DFT results

formula, symmetry, system, functional, theoretical minimum direct energy gap [eV]
ZnNaSH, R3̄m, -, DFT-HSE06, 3.990
nitronium nitrate (N2O5), P63/mmc, at 0.5 GPa, DD-RSH-CAM, 6.150